| compound | space group | method | result |
|---|---|---|---|
| ThRaP₂ | #166 | r2SCAN+rVV10 | occupation n_6d per Th atom 2.4; occupation n_5f per Th atom 0.5; normalized first moment of the occupied Th 5f projected density of states about the VBM -0.74 eV; occupation n_3p per P atom 4.2; normalized first moment of the occupied P 3p projected density of states about the VBM -1.17 eV |
| NaBaUN3 | C2/c | r2SCAN | occupation n_2p per N atom 4.0; normalized first moment of the occupied N 2p projected density of states about the VBM -2.10 eV |
| In₂BiRbBr₆ | #146 | r2SCAN+rVV10 | occupation n_4p per Rb atom 6.0; normalized first moment of the occupied Rb 4p projected density of states about the VBM -10.05 eV; occupation n_6s per Bi atom 2.0; normalized first moment of the occupied Bi 6s projected density of states about the VBM -9.95 eV; occupation n_6p per Bi atom 2.0; occupation n_5s per In atom 1.9 |
| CuTiB | #63 | r2SCAN | occupation n_3d per Ti atom 2.9; occupied Ti 3d band centre relative to E_F -2.34 eV; occupation n_3d per Cu atom 9.7; occupied Cu 3d band centre relative to E_F -3.39 eV; occupation n_2p per B atom 2.7; occupied B 2p band centre relative to E_F -4.05 eV |
| Ba2ScZn3Sn4 | P-4m2 | r2SCAN | occupation n_5p per Ba atom 6.0; occupied Ba 5p band centre relative to E_F -14.13 eV; occupation n_3d per Sc atom 1.8; occupied Sc 3d band centre relative to E_F -1.81 eV; occupation n_3d per Zn atom 10; occupied Zn 3d band centre relative to E_F -7.78 eV |
| C₈H₁₀CdK₂N₂ | #15 | r2SCAN+rVV10 | occupation n_2p per N atom 4.4; normalized first moment of the occupied N 2p projected density of states about the VBM -3.83 eV; occupation n_1s per H atom 0.5; normalized first moment of the occupied H 1s projected density of states about the VBM -6.29 eV |
| Ga₅Ru₆Ta | #65 | r2SCAN | occupation n_5d per Ta atom 3.6; occupied Ta 5d band centre relative to E_F -3.25 eV; occupation n_4d per Ru atom 7.4; occupied Ru 4d band centre relative to E_F -2.22 eV; occupation n_4s per Ga atom 1.0; occupied Ga 4s band centre relative to E_F -7.47 eV |
| Fe8Co2Ge | C2/m | r2SCAN | occupation n_3d per Fe atom 6.8; occupied Fe 3d band centre relative to E_F -2.66 eV; occupation n_3d per Co atom 7.7; occupied Co 3d band centre relative to E_F -2.89 eV; occupation n_4s per Ge atom 1.5; occupied Ge 4s band centre relative to E_F -9.78 eV |
| CuPt₂Ta | #59 | r2SCAN | occupation n_5d per Ta atom 4.0; occupied Ta 5d band centre relative to E_F -3.72 eV; occupation n_5d per Pt atom 8.9; occupied Pt 5d band centre relative to E_F -4.34 eV; occupation n_3d per Cu atom 9.7; occupied Cu 3d band centre relative to E_F -3.33 eV |
| Sn₂RuLa₈ | #12 | r2SCAN | occupation n_5d per La atom 2.3; occupied La 5d band centre relative to E_F -1.50 eV; occupation n_4f per La atom 0.2; occupied La 4f band centre relative to E_F -1.21 eV; occupation n_4d per Ru atom 7.3; occupied Ru 4d band centre relative to E_F -2.25 eV |
| C₆H₆CuN₈O₄ | #14 | r2SCAN+rVV10 | occupation n_3d per Cu atom 9.3; normalized first moment of the occupied Cu 3d projected density of states about the VBM -2.15 eV; occupation n_2p per C atom 2.3; normalized first moment of the occupied C 2p projected density of states about the VBM -6.17 eV; occupation n_2p per O atom 4.7; normalized first moment of the occupied O 2p projected density of states about the VBM -3.46 eV |
| GdNiSb2 | P4/nmm | r2SCAN | occupation n_5d per Gd atom 2.3; occupied Gd 5d band centre relative to E_F -2.86 eV; occupation n_4f per Gd atom 7.1; occupied Gd 4f band centre relative to E_F -5.64 eV; occupation n_3d per Ni atom 9.0; occupied Ni 3d band centre relative to E_F -1.82 eV |
| In₃Ta₂Y₄C₃ | #15 | r2SCAN | occupation n_4d per Y atom 2.0; occupation n_5d per Ta atom 3.7; occupied Ta 5d band centre relative to E_F -2.73 eV; occupation n_5s per In atom 1.2; occupied In 5s band centre relative to E_F -5.42 eV; occupation n_5p per In atom 2.2 |
| MnPbKBr₅ | #15 | r2SCAN+U+rVV10 | occupation n_3p per K atom 6.0; normalized first moment of the occupied K 3p projected density of states about the VBM -12.58 eV; occupation n_6s per Pb atom 2.0; normalized first moment of the occupied Pb 6s projected density of states about the VBM -6.42 eV; occupation n_6p per Pb atom 1.4; occupation n_3d per Mn atom 5.2 |
| Zn3AsBr3 | Pm | r2SCAN+rVV10 | occupation n_4p per Br atom 5.6; normalized first moment of the occupied Br 4p projected density of states about the VBM -3.59 eV |
| V₂MnAg₂BaO₈ | #147 | r2SCAN+U | occupation n_4d per Ag atom 9.9; normalized first moment of the occupied Ag 4d projected density of states about the VBM -2.09 eV; occupation n_5p per Ba atom 5.9; normalized first moment of the occupied Ba 5p projected density of states about the VBM -11.82 eV; occupation n_3d per Mn atom 5.1; normalized first moment of the occupied Mn 3d projected density of states about the VBM -2.20 eV |
| TiPaKO₅ | #15 | r2SCAN | occupation n_3d per Ti atom 2.0; normalized first moment of the occupied Ti 3d projected density of states about the VBM -2.36 eV; occupation n_2p per O atom 4.7; normalized first moment of the occupied O 2p projected density of states about the VBM -1.76 eV |
| La₂C₂Cl | #15 | r2SCAN | occupation n_5d per La atom 1.9; occupied La 5d band centre relative to E_F -3.04 eV; occupation n_4f per La atom 0.2; occupied La 4f band centre relative to E_F -2.31 eV; occupation n_2p per C atom 3.0; occupied C 2p band centre relative to E_F -3.88 eV |
| AuMnF₆ | #15 | r2SCAN+U | occupation n_3d per Mn atom 4.6; normalized first moment of the occupied Mn 3d projected density of states about the VBM -4.98 eV; occupation n_5d per Au atom 9.1; normalized first moment of the occupied Au 5d projected density of states about the VBM -2.49 eV; occupation n_2p per F atom 5.6; normalized first moment of the occupied F 2p projected density of states about the VBM -4.09 eV |
| Zn₂₃Dy₆ | #225 | r2SCAN | occupation n_5d per Dy atom 2.9; occupied Dy 5d band centre relative to E_F -2.04 eV; occupation n_3d per Zn atom 10; occupied Zn 3d band centre relative to E_F -7.67 eV |
| Cs4AuSb | C2/c | r2SCAN | occupation n_5p per Cs atom 6.0; normalized first moment of the occupied Cs 5p projected density of states about the VBM -10.00 eV; occupation n_5d per Au atom 9.9; normalized first moment of the occupied Au 5d projected density of states about the VBM -3.59 eV; occupation n_5s per Sb atom 1.8; normalized first moment of the occupied Sb 5s projected density of states about the VBM -7.13 eV |
| PaFr₂F₆ | #164 | r2SCAN | occupation n_6d per Pa atom 1.2; normalized first moment of the occupied Pa 6d projected density of states about the VBM -7.30 eV; occupation n_5f per Pa atom 1.8; normalized first moment of the occupied Pa 5f projected density of states about the VBM -2.65 eV; occupation n_2p per F atom 5.5; normalized first moment of the occupied F 2p projected density of states about the VBM -6.42 eV |
| Pb₂TlCl₆ | #136 | r2SCAN+rVV10 | occupation n_3p per Cl atom 5.4; occupied Cl 3p band centre relative to E_F -2.76 eV |
| Hf₂CaN₃ | #71 | r2SCAN | occupation n_5d per Hf atom 2.3; occupied Hf 5d band centre relative to E_F -4.56 eV; occupation n_2p per N atom 4.2; occupied N 2p band centre relative to E_F -4.58 eV |